First-principles data

PBEsol+DMFT run on Ni1 Pt1 Si2 Ta2 (#115) finished: electronic heat capacity coefficient γ = 14.358 mJ/(mol K²)